La4Si3 [No. 220] was studied in r2SCAN, where its conventional cell volume equals 815.4 Å³, its number of atoms in the cell equals 28 and its volume per atom equals 29.12 Å³.